Calculated properties

crystal; symmetry; system; functional; remark; result
I5PRb2; I4mm; -; r²SCAN; -; hole conductivity effective mass (directional harmonic mean) 1.806 m0
LiScSe2; R3m; -; LDA+SOC; -; hole conductivity effective mass (directional harmonic mean) 0.340 m0
N3ScW; R3c; -; GGA-PBEsol; doubtful; hole conductivity effective mass (directional harmonic mean) 0.772 m0
AgCdNaS4Sn; I-4; -; GGA-PBEsol; doubtful; hole conductivity effective mass (directional harmonic mean) 0.498 m0
Hg2MgPbS4; I-42m; -; GGA-PBEsol; -; "hole conductivity effective mass (directional harmonic mean) 0.771 m0; shear modulus (VRH average) 6.45 GPa; Hill Young's modulus EH 18.57 GPa; elastic tensor component C11 64.31 GPa; elastic tensor component C12 51.25 GPa"
At6Cs2Po; Fm-3m; -; HSE; doubtful; hole conductivity effective mass (directional harmonic mean) 0.769 m0
Na5O4Ru; C2/m; -; r²SCAN; -; "hole conductivity effective mass (directional harmonic mean) 2.508 m0; largest single-site spin moment (m_max) 2.233 Bohr magnetons"
Na2InI3; Immm; -; GGA-PBEsol; -; "hole conductivity effective mass (directional harmonic mean) 0.470 m0; shear modulus (VRH average) 7.52 GPa; Hill Young's modulus EH 19.68 GPa; Poisson's ratio (Hill) 0.308; aggregate compressional wave velocity VP 2.537 km/s"
C8H6Se2; P2_1/c; pressurized to 4 GPa; r²SCAN+D3(BJ); -; hole conductivity effective mass (directional harmonic mean) 1.453 m0
ZnTe (zinc telluride); R-3m; nanosheet, 2-layer-thick film; rSCAN; -; hole conductivity effective mass (directional harmonic mean) 0.239 m0
Cs2N2Te; R-3m; -; WC; -; hole conductivity effective mass (directional harmonic mean) 1.407 m0
BiCsS2; R3m; -; WC; -; hole conductivity effective mass (directional harmonic mean) 1.393 m0
Al4CS2O2; Cmc21; -; LDA; -; "hole conductivity effective mass (directional harmonic mean) 0.657 m0; highest zone-center phonon frequency of the computed cell 845.9 cm^-1"
C6H8B2O4; P-1; (010) plane strained biaxially by -1.2%; rVV10; doubtful; hole conductivity effective mass (directional harmonic mean) 1.645 m0
InLiPdTi; F-43m; -; AM05; -; hole conductivity effective mass (directional harmonic mean) 1.021 m0
ZrMo2O8 (zirconium(IV) molybdate); P-3m1; uniaxially strained by -2% along [11-20]; rev-vdW-DF2; doubtful; hole conductivity effective mass (directional harmonic mean) 2.879 m0
Ba3CaClSbTe2; Immm; -; GGA-PBEsol; -; "hole conductivity effective mass (directional harmonic mean) 0.311 m0; shear modulus (VRH average) 17.38 GPa; Hill Young's modulus EH 44.02 GPa; highest zone-center phonon frequency of the computed cell 168.1 cm^-1; Poisson's ratio (Hill) 0.266; aggregate compressional wave velocity VP 3.397 km/s"
CsF3 (caesium trifluoride); R-3m; -; r²SCAN; doubtful; hole conductivity effective mass (directional harmonic mean) 5.972 m0
GaB4As4Sb; Imm2; -; optPBE-vdW; -; hole conductivity effective mass (directional harmonic mean) 0.218 m0
Be2HgSe5Zn2; R3m; uniaxially strained by +1.5% along [11-20]; r²SCAN; -; "hole conductivity effective mass (directional harmonic mean) 0.477 m0; E_strain 1.080 meV atom⁻¹; longitudinal stress in uniaxial tension (+) or compression (−) 1.100 GPa"
Ag6AsPSe8; Pm; -; TASK; -; hole conductivity effective mass (directional harmonic mean) 1.280 m0
Cd2MgSSe2; Immm; -; r²SCAN; -; hole conductivity effective mass (directional harmonic mean) 0.498 m0
Cs2HfBr5I; I4mm; +1% biaxial strain in the (110) plane; GGA-PBEsol; -; "hole conductivity effective mass (directional harmonic mean) 0.843 m0; E_strain 0.297 meV atom⁻¹; mean in-plane stress σ∥ (positive = tensile) 0.160 GPa"
C8H10N14O4; P-1; -; r²SCAN+D3(BJ); -; hole conductivity effective mass (directional harmonic mean) 1.827 m0